Calculated properties

Al(SeO3)Br·6H2O in R3
functional: r2SCAN+rVV10
net magnetic moment μ: 0.00 μB per atom

In2S3 in R-3c
functional: DFT-r2SCAN
net magnetic moment μ: 0.00 μB per atom

MgSb2O6 in P42/mnm
functional: r2SCAN+rVV10
net magnetic moment μ: 0.00 μB per atom

BaHfV2O8 in P-3m1
functional: DFT-r2SCAN
net magnetic moment μ: 0.00 μB per atom

Mn2S6O21 in R3
functional: DFT-r2SCAN
net magnetic moment μ: 0.28 μB per atom

LiNbO3-type ZnGeO3
functional: DFT-r2SCAN
net magnetic moment μ: 0.00 μB per atom

Al2Se3 in Cc
functional: r2SCAN+rVV10
net magnetic moment μ: 0.00 μB per atom

NbRh2B2 in Cc
functional: DFT-r2SCAN
net magnetic moment μ: 0.00 μB per atom